Computed values

formula & space group & functional & result & measured \\
\hline
ZrRu$_3$Ga$_2$ & P-3m1 & r²SCAN & shear modulus 94.0 GPa; Young's modulus 246 GPa; Poisson ratio 0.31; density 10 g/cm³; hydrostatic bulk modulus 213 GPa; universal anisotropy index 0.10 & - \\
Sc$_2$GaSi & P2$_1$/m & r²SCAN & shear modulus 67.4 GPa; Young's modulus 163 GPa; Poisson ratio 0.21; density 4.10 g/cm³; hydrostatic bulk modulus 94.4 GPa; universal anisotropy index 0.39 & - \\
Be$_2$(BO$_3$)(OH) & Pbca & r²SCAN & shear modulus 66.3 GPa; Young's modulus 156 GPa; Poisson ratio 0.17; density 2.38 g/cm³; hydrostatic bulk modulus 72.4 GPa; universal anisotropy index 1.4 & density = 2.36 g/cm³ (hambergite, printed as specific gravity) \\
WTe$_3$ & P2$_1$/c & r²SCAN+rVV10 & shear modulus 20.6 GPa; Young's modulus 52.6 GPa; Poisson ratio 0.28; density 8.46 g/cm³; hydrostatic bulk modulus 31.2 GPa; universal anisotropy index 3.7 & - \\
TiCoPdCu & P4mm & r²SCAN & shear modulus 68.4 GPa; Young's modulus 181 GPa; Poisson ratio 0.32; density 8.68 g/cm³; hydrostatic bulk modulus 167 GPa; universal anisotropy index 1.7 & - \\
GdBiFe$_2$O$_6$ & R3 & r²SCAN & shear modulus 61 GPa; Young's modulus 160 GPa & - \\
Fe$_3$Pt$_7$ & C2/m & r²SCAN & shear modulus 73.7 GPa; Young's modulus 200 GPa; Poisson ratio 0.36; density 17.5 g/cm³; hydrostatic bulk modulus 234 GPa; universal anisotropy index 0.66 & - \\
BaSn$_7$S$_8$ & Cm & r²SCAN & shear modulus 16 GPa; Young's modulus 40 GPa & - \\
Hf$_2$BN & Cmcm & r²SCAN & shear modulus 148 GPa; Young's modulus 365 GPa & - \\
V2Ru3Ir3 & Pm & r²SCAN & shear modulus 175 GPa; Young's modulus 444 GPa; Poisson ratio 0.27; density 15 g/cm³; hydrostatic bulk modulus 321 GPa; universal anisotropy index 0.07 & - \\
Mn$_2$Fe$_2$Co & R-3m & r²SCAN & shear modulus 59 GPa; Young's modulus 154 GPa & - \\
Zr$_4$FeGa & P4/mcc & r²SCAN & shear modulus 37.1 GPa; Young's modulus 100 GPa; Poisson ratio 0.35; density 6.87 g/cm³; hydrostatic bulk modulus 110 GPa; universal anisotropy index 0.74 & - \\